Simulation summary

## Ta2V2WRu (P4mm, #99)
r2SCAN+SOC results
volume: 15.2 Å³ per atom

## PdGa2Br8 (C2/m, #12)
r2SCAN+rVV10 results
distance to the next valence band: 0.00 eV

## Sr2Cu4SnSb3 (P-4m2, #115)
DFT (r2SCAN) results
mean interband ε2 from 800 to 2500 nm: 23

## MgZnSi2As4 (I-4)
HSE06 + SOC results
undoped Seebeck coefficient (a, 900 K): -351 μV/K
undoped Seebeck coefficient (c, 900 K): -117 μV/K

## ZrRh3B (Pm-3m), B 1s core level, reference: ZrB2, in space group 191
DFT (r2SCAN) results
binding energy from the Fermi level: 188.21 eV
binding energy shift: 0.31 eV
initial state part of the shift: 0.55 eV
screening part of the shift: -0.24 eV

## DyOF (R-3m), electrons
r2SCAN + SOC results
highest power factor over relaxation time (300 K): 19 ×10¹⁰ W/(m K² s)
highest power factor over relaxation time (600 K): 35 ×10¹⁰ W/(m K² s)
highest power factor over relaxation time (900 K): 48 ×10¹⁰ W/(m K² s)

## AgI(100) [F-43m] on a BaAgP(10-10) [P63/mmc] substrate
r2SCAN+rVV10 with HSE06 band edges results
valence offset (film less substrate): -1.71 eV
conduction offset (film less substrate): -0.167 eV

## Sr2HfO4 (Pbam, #55)
SevenNet-l3i5+D3(BJ) (machine-learned potential) results
volume: 14.8 Å³ per atom

## Ag2HgGeTeSe3 (P1)
DFT (r2SCAN) results
density: 6.43 g/cm³
energy above competing phases: 19 meV/atom
cohesive energy: 2.71 eV/atom

## Li2MnGeSe4 (I-42m, #121)
PET-OMat-S (machine-learned potential) results
energy of formation: -0.72 eV per atom

## SiC(110) [F-43m] contacted by MgAg(100) [Pm-3m]
r2SCAN+rVV10 with HSE06 band edges results
remark: this method failed a lab check: a barrier's change between two metals on one substrate
electron barrier: 0.710 eV
hole barrier: 1.51 eV

## TiRuRhAl (Imm2, #44)
DFT (LDA) results
density of states within about 0.4 eV of the Fermi level: 0.165 states/eV per atom

## Ag2BeSnS4 (I-4, #82)
DFT (r2SCAN) results
electron Frohlich coupling: 0.426
electron polaron binding: 15 meV
electron polaron mass: 0.23 m_e
hole Frohlich coupling: 0.939
hole polaron binding: 35 meV
mean longitudinal polar phonon: 36 meV

## alpha-HgCrO4
DFT (r2SCAN) results
field gradient Vzz (Cr): 2.23 ×10²¹ V/m²
field gradient's asymmetry (Cr): 0.49
quadrupole coupling size (Cr): 8.09 MHz
highest NQR line (Cr): 4.21 MHz

## AuAg2S2 (I4/mmm), (101) surface, 3.6 Å film
vdW-DF-C09 results
work function: 5.82 eV

## Ag6InBi (P-6m2, #187)
DFT (r2SCAN) results
volume: 19.5 Å³ per atom

## Ba15GdMgSc15O40 (P1)
DFT (r2SCAN) results
bulk modulus: 107 GPa

## Pt2B (P63/mmc, #194), +2.25% isotropic strain within the (0001) plane
DFT-PBEsol results
lowest optical phonon at the zone centre (negative if imaginary): 15.73 cm⁻¹

## cubic Laves phase Au2Pb
DFT (r2SCAN) results
interband ε2 (0.5 eV): 75
interband ε2 (0.75 eV): 99
interband ε2 (1 eV): 91
interband ε2 (1.25 eV): 44
interband ε2 (1.5 eV): 26
interband ε2 (2 eV): 19

## Sc2TeSe (P-6m2)
DFT (r2SCAN) results
interband ε2 (0.5 eV): 46
interband ε2 (0.75 eV): 25
interband ε2 (1 eV): 19
interband ε2 (1.25 eV): 14
interband ε2 (1.5 eV): 11
interband ε2 (2 eV): 4.7

## Sr2U2O7 (Imma, #74)
r2SCAN+U results
mean Bader charge (Sr): 1.65 e
mean Bader charge (U): 2.83 e
mean Bader charge (O): -1.28 e

## Cs2TcO4 (Pnma, #62)
DFT (r2SCAN) results
mean Bader basin volume (Cs): 35.6 Å³
mean Bader basin volume (Tc): 12.3 Å³
mean Bader basin volume (O): 19.0 Å³

## MnGeO4 (Cmmm, #65), T = 300 K
r2SCAN+U results
median free path (heat carriers): 74 nm
median speed (heat carriers): 4.8 km/s
median lifetime (heat carriers): 15 ps

## K4Hf5O12 (P-3m1), at 600 K
DFT (r2SCAN) results
cubic forces at classical thermal displacements percent of harmonic: 20
four phonon percent of heat carrying phonons scattering: 15
tunnelling percent of conductivity: 31

## MgZrZnAl (Pmmm, #47)
DFT (r2SCAN) results
plasma frequency: 4.53 eV
rms Fermi velocity: 6.37 ×10⁵ m/s
resistivity times mean free path: 16.5 ×10⁻¹⁶ Ω m²
lowest plasma frequency: 3.90 eV
highest plasma frequency: 4.89 eV
resistivity times mean free path along best axis: 14.7 ×10⁻¹⁶ Ω m²

## CrRuFe2 (P4/mmm, #123)
DFT-PBEsol results
remark: doubtful
calculated band gap: 0.00 eV

## AlInAs2(001) [P-4m2] [zincblende (100)] on a CdS(100) [F-43m] substrate, coincidence cell 2
r2SCAN+rVV10 with dielectric-dependent hybrid r2SCAN band edges results
remark: not checked against measurements
valence offset (film less substrate): 1.23 eV
conduction offset (film less substrate): 0.21 eV

## CuCoSe4 (P21/c, #14)
DFT (r2SCAN) results
nearest neighbours (Se–Se): 2.38 Å
nearest neighbours (Co–Se): 2.42 Å
nearest neighbours (Cu–Se): 2.51 Å

## Na2Pd3Sn5 (Pnma, #62)
DFT (r2SCAN) results
volume: 21.8 Å³ per atom

## La2Rh4AlGe3 (P-4m2, #115)
DFT (r2SCAN) results
reflectance (450 nm): 47 %
reflectance (550 nm): 48 %
reflectance (633 nm): 48 %
reflectance (650 nm): 50 %

## Nb4GaSi (P4/mcc)
DFT (r2SCAN) results
mean interband ε2 from 800 to 2500 nm: 37

## Sr2Ge2Se5 (P21/c), Sr vacancy, site 4e at 0.01 0.16 0.47
r2SCAN+rVV10 with HSE06 band edges results
remark: further charges may be stable
transition level above valence band (0/-2): 0.45 eV
transition level below conduction band (0/-2): 1.70 eV